Calculated properties

1. Mg2SnN in Pbcm: r²SCAN volume 17 Å3/atom
2. BeCd24Mg7Te32 in Fmm2, orthorhombic: HSEsol volume 33 Å3/atom